With PET-MAD corrected by r2SCAN, by classical dynamics, we obtain for LaTaO4 [I41/a] (element: O, temperature: 1200, vacancies: 2) (remark: an upper limit) a base-10 logarithm of the oxygen tracer diffusivity D* (or its upper bound) at 1200 K and 2% vacancies on the O sublattice, by MD using a DFT-corrected machine-learning potential of -7.15 cm²/s.